- Y₆PdGe₂ (P6̄2m, no. 189): r²SCAN net magnetization 0.15 T, electron spin polarisation at ε_F 80 %
- FeCoPd₆ (P4/mmm, no. 123): r²SCAN net magnetization 0.78 T, electron spin polarisation at ε_F -59 %
- HfNbRu₂ (P4/mmm, no. 123): r²SCAN net magnetization 0.049 T, electron spin polarisation at ε_F 35 %
- Li₄MnO₄ (P1̄, no. 2): r2SCAN+U net magnetization 0.43 T
- K2PtNpO6 (I4/mmm): r²SCAN net magnetization 0.073 T, electron spin polarisation at ε_F -93 %
- Rh₅Pt₃ (P4/mmm, no. 123): r²SCAN net magnetization 0.022 T, electron spin polarisation at ε_F -6 %
- YCoSb (Pnma): r²SCAN net magnetization 0.19 T, electron spin polarisation at ε_F 8 %
- Ti₄Pt₂O (Fd3̄m, no. 227): r²SCAN net magnetization 0.11 T, electron spin polarisation at ε_F 82 %